DFT results

Within LAK, GaRh2Ti in I4/mmm is found to have a cell volume of 117.2 Å³ and a number of formula units Z of 2.

TiWTaC3 in P3m1 was studied in WC, where its cell volume V (6 atoms) equals 62.75 Å³.

Within r²SCAN+rVV10, NiSb5V3 in P-1 is found to have a unit cell volume (Z = 2) of 373.5 Å³.

Ta5V3N6 in C2/m was studied in BEEF-vdW, where its unit-cell volume (28 atoms) equals 311.3 Å³.

Ge5SiTaW2 in Cm was studied in DFT-PBEsol, where its cell volume V (18 atoms) equals 269.2 Å³.

Within SevenNet-l3i5 (machine-learned potential), Ge2Rh3Se2 in R-3m is found to have a volume of the unit cell (hexagonal axes) of 357.1 Å³ and a number of atoms in the cell of 21.

Br4O3Pa2 in C2/m was studied in r²SCAN+rVV10, where its unit cell volume equals 410.6 Å³ and its number of formula units Z equals 2.

Ba16O48RhTi12Zr3 in R3m was studied in DFT-r2SCAN, where its unit cell volume (hexagonal axes, 240 atoms) equals 3202 Å³.

CoPd in C2/m was studied in DFT-PBE, where its unit cell volume equals 106.4 Å³ and its number of formula units Z equals 4.

Within PET-OMat-S (machine-learned potential), Ni2AuIn2 in P3m1 is found to have a conventional cell volume (Z = 1) of 87.13 Å³.

Within DFT-r2SCAN, GdIrO3 in P2_1/c is found to have a unit cell volume of 781.8 Å³ and a number of atoms in the cell of 60.

Mo5N19Ti15 in P4/m was studied in DFT-r2SCAN, where its unit-cell volume equals 381.0 Å³ and its number of atoms in the cell equals 39.

Within DFT-HSE06, CuAuI4 in C2/c is found to have a volume of the unit cell of 981.8 Å³ and a number of formula units Z of 4.

CNTa2Ti2 in P-3m1 was studied in DFT-HSE06, where its cell volume V (6 atoms) equals 77.85 Å³ and its volume per atom equals 12.98 Å³.

Within DFT-r2SCAN, B2MnRh5Ti2 in P4/mbm is found to have a unit cell volume of 253.8 Å³ and a number of formula units Z of 2.

AgAl4Ni3 in P4/mmm was studied in DFT-PBEsol, where its unit-cell volume equals 102.0 Å³ and its number of atoms in the cell equals 8.

LaScNi4In2 in P-6m2 was studied in DFT-HSE06, where its cell volume V equals 142.4 Å³ and its number of atoms in the cell equals 8.

Within r²SCAN+rVV10, Ge2PbSi in P-4m2 is found to have a unit cell volume of 103.6 Å³ and a number of formula units Z of 1.

Within PET-OMat-S (machine-learned potential), lithium zinc thiophosphate in I-4 is found to have a cell volume V of 307.7 Å³, a number of formula units Z of 2 and a volume per atom of 21.98 Å³.

InIrZnZr in F-43m was studied in MS-B86bl, where its unit cell volume (16 atoms) equals 277.1 Å³.

Sc4As3Te in Cmmm was studied in DFT-r2SCAN, where its cell volume equals 346.7 Å³ and its number of formula units Z equals 2.

Within PBE0, alpha-AlLiO4Si in R3 is found to have a unit cell volume (hexagonal axes, 126 atoms) of 1418 Å³ and a volume per atom of 11.25 Å³.

Within DFT-PBEsol, tungsten trisulfide in P6/mmm is found to have a unit cell volume (12 atoms) of 327.7 Å³.

BaSm2CuO5 in Pnma was studied in r²SCAN+D3, where its cell volume equals 513.7 Å³ and its number of formula units Z equals 4.

Within DFT-r2SCAN, Ag2Ba3O5 in Immm is found to have a unit cell volume of 352.0 Å³ and a number of atoms in the cell of 20.

Within DFT-PBEsol, CsLiS in R-3m is found to have a unit cell volume (hexagonal axes, 18 atoms) of 544.6 Å³.

Within PBE+D3, Bi4S6Sb4SeTe5 in Pm is found to have a unit cell volume of 578.9 Å³ and a number of formula units Z of 1.

AgF5Rb2 in P4/mmm was studied in DFT (LDA), where its cell volume V equals 135.6 Å³ and its number of formula units Z equals 1.

AuCu2Sn3 in P6_3/mmc was studied in DFT-r2SCAN, where its cell volume equals 240.1 Å³ and its number of formula units Z equals 2.

Within DFT-PBEsol, NiSbY in F-43m is found to have a cell volume V (Z = 4) of 246.7 Å³.

RbAgCuF6 in C2/c was studied in DFT-r2SCAN, where its unit cell volume (36 atoms) equals 551.9 Å³.

Within DFT-r2SCAN, wurtzite CdTe in P63mc is found to have a unit cell volume of 141.1 Å³ and a number of atoms in the cell of 4.